| crystal | symmetry | functional | volume of the conventional unit cell (hexagonal axes, Z = 3) [Å³] | volume per atom [Å³] |
|---|---|---|---|---|
| rhombohedral O6SnSrTi2 | R3, No. 146 | r2SCAN meta-GGA | 430.0 | 14.33 |